r²SCAN+rVV10 predicts that Ba₂OI₂ (Ibam, no. 72) has a unit-cell volume (20 atoms) of 708.8 Å³ and a volume per atom of 35.44 Å³.
DFT (PBEsol) predicts that In₂AlAsSb₂ (P3m1, no. 156) has a cell volume V of 183.4 Å³ and a number of atoms in the cell of 6.
optB88-vdW predicts that HfNbSn (I4mm) has a unit cell volume (6 atoms) of 125.3 Å³.
vdW-DF-cx predicts that bismuth tellurobromide (P3m1, no. 156) has a cell volume V of 102.8 Å³ and a number of formula units Z of 1.
DFT (PBEsol) predicts that mercury(II) phosphide (P4₂/nmc, no. 137) has a volume of the conventional unit cell (Z = 8) of 961.9 Å³.
DFT (r2SCAN) gives titanium osmium boride (Ti₃OsB₄) (Pmmm, no. 47) a unit-cell volume of 80.24 Å³ and a number of atoms in the cell of 8.
DFT (r2SCAN) gives the Na-Pb-Sn compound Na₂PbSn (P6₃/mmc, no. 194) a cell volume V (Z = 2) of 246.4 Å³.
DFT (r2SCAN) gives ruthenium iridium boride (Ru₄Ir₃B₃) (P6₃mc, no. 186) a unit-cell volume (Z = 2) of 232.8 Å³.
r²SCAN+rVV10 gives stibnite antimony sulfide (Pnma, no. 62) a unit cell volume of 494.2 Å³ and a number of formula units Z of 4.
DFT (PBE) gives holmium neodymium manganese antimonide (HoNd₄Mn₂Sb) (I4/mcm, no. 140) a volume of the unit cell of 885.4 Å³, a number of atoms in the cell of 32 and a volume per atom of 27.67 Å³.
DFT (LDA) predicts that cobalt nickel silicide (Co₃Ni₂Si₁₀) (C2/m, no. 12) has a cell volume of 369.1 Å³ and a number of atoms in the cell of 30.
PET-MAD-S 1.6 (machine-learned potential) gives the Zr-Os compound ZrOs₂ (P6₃/mmc, no. 194) a volume of the unit cell of 201.1 Å³, a number of formula units Z of 4 and a volume per atom of 16.76 Å³.
DFT (r2SCAN) gives potassium lanthanum germanide (KLaGe) (Pnma, no. 62) a unit-cell volume (Z = 4) of 408.2 Å³.
PBE+D3(BJ) predicts that In₄Sb₃As (P4̄3m, no. 215) has a unit-cell volume of 270.1 Å³ and a number of formula units Z of 1.
DFT (PBE) gives TiNbAl6 (P4/mmm) a cell volume V of 128.0 Å³ and a number of atoms in the cell of 8.
DFT (PBEsol) predicts that strontium iron antimonide (SrFe₂Sb₂) (P3̄m1, no. 164) has a cell volume of 115.4 Å³ and a number of atoms in the cell of 5.
DFT (r2SCAN) predicts that YSc2Fe6 (I41/amd) has a unit cell volume (36 atoms) of 549.4 Å³ and a volume per atom of 15.26 Å³.
PET-OMat-S (machine-learned potential) gives Zn₃STe₂ (P1, no. 1) a cell volume V of 284.1 Å³ and a number of formula units Z of 2.
DFT (PBE) gives FeNiCdZn (Pmm2) a unit cell volume of 57.56 Å³ and a number of atoms in the cell of 4.
DFT (r2SCAN) predicts that Sn₄P₇N (R3, no. 146) has a unit-cell volume (hexagonal axes, Z = 3) of 713.4 Å³.
DFT (r2SCAN) predicts that Au (Fm-3m) has a unit cell volume of 70.28 Å³ and a number of atoms in the cell of 4.
DFT (PBEsol) predicts that zinc gallium oxide (Zn₂Ga₂O₅) (R3m, no. 160) has a volume of the conventional unit cell (hexagonal axes) of 296.0 Å³, a number of formula units Z of 3 and a volume per atom of 10.96 Å³.
HSE06+D3 gives hafnium molybdenum oxide (HfMoO₅) (Pnma, no. 62) a cell volume (28 atoms) of 523.3 Å³.
DFT (r2SCAN) gives strontium platinum germanide (SrPt₂Ge₂) (P4/nmm, no. 129) a unit cell volume (10 atoms) of 196.9 Å³.
optB88-vdW predicts that CdSrICl3 (R3m) has a unit-cell volume (hexagonal axes, Z = 3) of 555.5 Å³.
DFT (r2SCAN) gives Ba3Sr3As2PBr3 (Cm) a conventional cell volume (24 atoms) of 854.7 Å³.
DFT (r2SCAN) gives sodium lead antimonide (Na₅PbSb) (R3m, no. 160) a unit cell volume (hexagonal axes, 21 atoms) of 575.4 Å³.
DFT (r2SCAN) gives SrZn5 (P6/mmm) a cell volume V (Z = 1) of 109.3 Å³ and a volume per atom of 18.22 Å³.
DFT (r2SCAN) gives the La-Mg-Cu compound La₃MgCu₂ (P4/mmm, no. 123) a unit cell volume of 160.0 Å³ and a number of formula units Z of 1.
rev-vdW-DF2 predicts that Tl₂SrXeS₂ (P3m1, no. 156) has a volume of the conventional unit cell (Z = 2) of 418.1 Å³.
DFT (PBE) predicts that silver copper antimonide (AgCu₅Sb₂) (Amm2, no. 38) has a unit cell volume (Z = 2) of 260.2 Å³ and a volume per atom of 16.26 Å³.
DFT (PBE) gives rubidium chromium bromide (RbCrBr₃) (P6₃/mmc, no. 194) a unit cell volume of 317.0 Å³, a number of atoms in the cell of 10 and a volume per atom of 31.70 Å³.